1. ScRhNiLi (F-43m, cubic): DFT-r2SCAN cell volume V (Z = 4) 223.2 Å³
2. Ga7AlTeSe7 (P3m1, trigonal): HSE06+D3 conventional cell volume 413.7 Å³, number of formula units Z 1
3. HgCdSe2 (P3m1): DFT-r2SCAN unit cell volume (4 atoms) 117.3 Å³
4. NiAlIO6 (P42nm, tetragonal): DFT-r2SCAN unit-cell volume (18 atoms) 180.0 Å³, volume per atom 10.00 Å³
5. Y4MgSn4 (Pnma): DFT-r2SCAN unit cell volume 967.0 Å³, number of atoms in the cell 36
6. KGaGe (P63/mmc, hexagonal): DFT-HSE06 volume of the unit cell (6 atoms) 171.2 Å³
7. Cd2La3In (P4/mmm, tetragonal): SevenNet-0 (machine-learned potential) cell volume V 184.6 Å³, number of formula units Z 1, volume per atom 30.76 Å³
8. YOTeBr (P4/nmm, tetragonal): r²SCAN+rVV10 volume of the conventional unit cell (Z = 2) 193.2 Å³, volume per atom 24.15 Å³
9. Na2GaBO4 (I-4): HSE03 unit cell volume 171.1 Å³, number of atoms in the cell 16
10. BaNi3Se4 (C2/m, monoclinic): DFT-r2SCAN conventional cell volume (Z = 2) 387.5 Å³, volume per atom 24.22 Å³
11. Ta6VW5 (Immm, orthorhombic): DFT-r2SCAN unit cell volume (24 atoms) 401.3 Å³
12. TiNbSi2Sb2 (P4mm): DFT-r2SCAN unit cell volume 108.5 Å³, number of formula units Z 1, volume per atom 18.08 Å³
13. cubic perovskite CsSrF3: r²SCAN0 unit-cell volume (5 atoms) 106.9 Å³
14. Re2Fe3Si (P63/mmc, hexagonal): DFT-r2SCAN cell volume V 146.4 Å³, number of atoms in the cell 12, volume per atom 12.20 Å³
15. FeNb2Te5S (Cm): rVV10 conventional cell volume 481.5 Å³, number of formula units Z 2, volume per atom 26.75 Å³
16. SbTaBi2F2 (P-6m2, hexagonal): optB88-vdW volume of the unit cell (Z = 1) 125.2 Å³